Formula	Symmetry	Case	Method	Result
Mg2GeSi2O8	C2/m, no. 12	(001)-oriented surface, 7.6 Å slab	DFT-r2SCAN	mean NN distance 1.710 Å; film thickness measured between the outermost atomic centers 6.893 Å; minimum interatomic distance 1.562 Å
Nb2IrSi2	P4/mbm, no. 127	(100)-oriented surface, 12.2 Å slab	DFT-r2SCAN	mean NN distance 2.486 Å; film thickness measured between the outermost atomic centers 11.22 Å; minimum interatomic distance 2.334 Å
LaIrSn2	Cmcm	on the lattice of LaIrGa2	DFT-r2SCAN	mean NN distance 2.664 Å; d_avg (Sn site to first-shell neighbours) 2.541 Å
PdIn	Pm-3m	+2% biaxial strain in the (111) plane, other dimensions held	DFT-r2SCAN	mean NN distance 2.829 Å; minimum first-shell coordination distance d_min of Pd 2.829 Å; first-shell Pd bond distance (max.) 2.879 Å